We ran PBEsol on Pb6S5Se in #164 and found that its volume of the conventional unit cell (Z = 1) is 313.7 Å³. When Ho2FeAl8 in P4/mmm is calculated with r2SCAN, the volume of the unit cell is 195.8 Å³ and the number of formula units Z is 1. We ran SevenNet-0 (machine-learned potential) on Li2TaNbSe6 in #146 and found that its unit cell volume (hexagonal axes) is 681.7 Å³ and its number of formula units Z is 3. We ran LDA on PdAu10ZnTl6As4P8 in #6 and found that its unit-cell volume is 627.9 Å³ and its number of atoms in the cell is 30. When IrNi3Cu2 in #164 is calculated with PBEsol, the volume of the conventional unit cell is 136.3 Å³ and the number of formula units Z is 2. We ran r2SCAN on CaO2 in #15 and found that its unit cell volume (12 atoms) is 151.8 Å³. When Ag2CuSnSe4 in #82 is calculated with PBEsol, the volume of the conventional unit cell (Z = 2) is 395.5 Å³. When HfMn in #187 is calculated with PBE (remark: not the ground state), the unit cell volume (Z = 1) is 36.51 Å³. When fluorite CeO2 is calculated with PBE, the unit-cell volume is 163.1 Å³, the number of atoms in the cell is 12 and the volume per atom is 13.59 Å³. We ran rSCAN on Cu2O in Pn-3m and found that its cell volume is 76.99 Å³, its number of formula units Z is 2 and its volume per atom is 12.83 Å³. We ran LAK on MgNi3B in #221 and found that its unit cell volume (5 atoms) is 58.14 Å³. We ran GFN1-xTB (tight binding) on ordered In0.5Al0.5P0.5As0.5 in #156 and found that its unit-cell volume (4 atoms) is 94.40 Å³. When Li2ClF in #123 is calculated with AM05, the volume of the unit cell (Z = 1) is 52.00 Å³. We ran Stillinger-Weber (force field) on ordered HgSe0.5Te0.5 in #115 and found that its conventional cell volume is 123.4 Å³ and its number of atoms in the cell is 4. We ran SevenNet-l3i5 (machine-learned potential) on ordered In0.5Al1.5O3 in #148 and found that its unit cell volume (hexagonal axes, 30 atoms) is 311.1 Å³. We ran PET-OMat-S (machine-learned potential) on BaCu2Al in #12 and found that its conventional cell volume (Z = 2) is 185.0 Å³.